Simulation summary

Within HSE06 + spin-orbit coupling, mobile electrons in Ag2GeS3 [Cc, No. 9] is found to have a 900 K Seebeck coefficient when doped to 1e+18 carriers per cubic centimeter of -437 μV K⁻¹, a 900 K Seebeck coefficient when doped to 1e+19 carriers per cubic centimeter of -246 μV K⁻¹ and a 900 K Seebeck coefficient when doped to 1e+20 carriers per cubic centimeter of -97 μV K⁻¹.

Mobile electrons in Cd2SnGeP4 [I-4, No. 82] was studied in HSE06 + spin-orbit coupling, where its 900 K Seebeck coefficient when doped to 1e+18 carriers per cubic centimeter equals -366 μV K⁻¹, its 900 K Seebeck coefficient when doped to 1e+19 carriers per cubic centimeter equals -190 μV K⁻¹ and its 900 K Seebeck coefficient when doped to 1e+20 carriers per cubic centimeter equals -126 μV K⁻¹.

Holes in the valence band of CuAl3P2Se2 [P-4m2, No. 115] was studied in HSE06 + spin-orbit coupling, where its 900 K Seebeck coefficient when doped to 1e+18 carriers per cubic centimeter equals 762 μV K⁻¹, its 900 K Seebeck coefficient when doped to 1e+19 carriers per cubic centimeter equals 564 μV K⁻¹, its 900 K Seebeck coefficient when doped to 1e+20 carriers per cubic centimeter equals 367 μV K⁻¹ and its 900 K Seebeck coefficient when doped to 1e+21 carriers per cubic centimeter equals 174 μV K⁻¹.

Mobile electrons in AgAsTeO6 [P-31c, No. 163] was studied in r2SCAN + spin-orbit coupling (remark: The undoped crystal's own electrons and holes change the coefficient by 10 μV/K or more up to 10¹⁸ per cm³ at 900 K, and the second set's often at heavier doping and lower temperature too. Those values hang on the gap, and on giving electrons and holes the same relaxation time. r2SCAN usually makes a gap too narrow. HSE06 gives these bands a gap of 2.06 eV), where its 900 K Seebeck coefficient when doped to 1e+18 carriers per cubic centimeter equals -358 μV K⁻¹, its 900 K Seebeck coefficient when doped to 1e+19 carriers per cubic centimeter equals -307 μV K⁻¹ and its 900 K Seebeck coefficient when doped to 1e+20 carriers per cubic centimeter equals -136 μV K⁻¹.

Holes in the valence band of YAg2SbS4 [P2/m, No. 10] was studied in r2SCAN + spin-orbit coupling (remark: The undoped crystal's own electrons and holes change the coefficient by 10 μV/K or more up to 10¹⁸ per cm³ at 600 K and up to 10¹⁹ at 900 K, and the second set's often at heavier doping and lower temperature too. Those values hang on the gap, and on giving electrons and holes the same relaxation time. r2SCAN usually makes a gap too narrow. HSE06 gives these bands a gap of 0.79 eV), where its 900 K Seebeck coefficient when doped to 1e+18 carriers per cubic centimeter equals 80 μV K⁻¹, its 900 K Seebeck coefficient when doped to 1e+19 carriers per cubic centimeter equals 362 μV K⁻¹, its 900 K Seebeck coefficient when doped to 1e+20 carriers per cubic centimeter equals 267 μV K⁻¹ and its 900 K Seebeck coefficient when doped to 1e+21 carriers per cubic centimeter equals 107 μV K⁻¹.

Holes in the valence band of Sr2GaGeP [P21/m, No. 11] was studied in HSE06 + spin-orbit coupling, where its 900 K Seebeck coefficient when doped to 1e+18 carriers per cubic centimeter equals 106 μV K⁻¹, its 900 K Seebeck coefficient when doped to 1e+19 carriers per cubic centimeter equals 195 μV K⁻¹, its 900 K Seebeck coefficient when doped to 1e+20 carriers per cubic centimeter equals 152 μV K⁻¹ and its 900 K Seebeck coefficient when doped to 1e+21 carriers per cubic centimeter equals 32 μV K⁻¹.

Within HSE06 + spin-orbit coupling, mobile electrons in MgSc2HfN4 [P2/m, No. 10] is found to have a 900 K Seebeck coefficient when doped to 1e+18 carriers per cubic centimeter of -394 μV K⁻¹, a 900 K Seebeck coefficient when doped to 1e+19 carriers per cubic centimeter of -338 μV K⁻¹ and a 900 K Seebeck coefficient when doped to 1e+20 carriers per cubic centimeter of -162 μV K⁻¹.

Within HSE06 + spin-orbit coupling, holes in the valence band of CaZnSbF [P4/nmm, No. 129] is found to have a 900 K Seebeck coefficient when doped to 1e+18 carriers per cubic centimeter of 313 μV K⁻¹, a 900 K Seebeck coefficient when doped to 1e+19 carriers per cubic centimeter of 487 μV K⁻¹, a 900 K Seebeck coefficient when doped to 1e+20 carriers per cubic centimeter of 304 μV K⁻¹ and a 900 K Seebeck coefficient when doped to 1e+21 carriers per cubic centimeter of 119 μV K⁻¹.